Calculated properties

DFT-PBE predicts that zinc-blende germanium carbide has a cell volume (8 atoms) of 97.70 Å³.
DFT (r2SCAN) predicts that YSiH (space group Cmcm) has a cell volume (12 atoms) of 180.1 Å³.
DFT (r2SCAN) predicts that Ba₂Zr₂S₅ (space group P4/mmm) has a cell volume of 232.8 Å³ and a number of formula units Z of 1.
r2SCAN+rVV10 gives Sn₃WO₆ (space group C2/c) a cell volume (80 atoms) of 1299 Å³ and a volume per atom of 16.24 Å³.
r2SCAN+U predicts that Li4FeRh5O11 (space group P63/mmc) has a cell volume of 411.2 Å³ and a number of atoms in the cell of 42.
SevenNet-0+D3(BJ) (machine-learned potential) predicts that W₂Se₃S (space group Cm) has a cell volume of 468.6 Å³ and a number of formula units Z of 4.
DFT-PBEsol gives InAlNSb (space group P-4m2) a cell volume of 162.0 Å³ and a number of atoms in the cell of 8.
r2SCANh predicts that Ag2BeS2 (space group Ibam) has a cell volume (20 atoms) of 346.8 Å³.